First-principles data

| crystal | symmetry | system | functional | E_surf [J/m2] |
|---|---|---|---|---|
| La2IrGe3 | No. 191 | (21-31) surface | DFT-r2SCAN | 1.12 |
| Dy5AuTl4 | P4/mmm | (105) surface | DFT-r2SCAN | 0.90 |
| NH4BPO4F | No. 198 | (110) surface, 2 H (out of 3 H) termination above a half-occupied layer of N2O2, H, H (out of 3 H) and H | DFT-r2SCAN | 0.48 |
| SrCa2Ga2 | No. 139 | (100) surface, 7.3 Å thin film | DFT-PBEsol | 0.61 |